r²SCAN + spin-orbit coupling predicts that triclinic C4H13NO6P2Zn (#2) has a r2SCAN gap with the coupling of 5.63 eV. r²SCAN + spin-orbit coupling predicts that orthorhombic MgFe2B4 (#71) has a magnetic anisotropy constant of 0.73 MJ/m³ and a magnetic anisotropy energy of 0.13 meV per magnetic atom. r²SCAN+rVV10 predicts that CaY6Te8 (Fm-3m) has a formation energy of -1.66 eV/atom. r2SCAN meta-GGA predicts that hexagonal Na2Ta3S6 (#189) has a net magnetic moment of 0.00 μB/atom.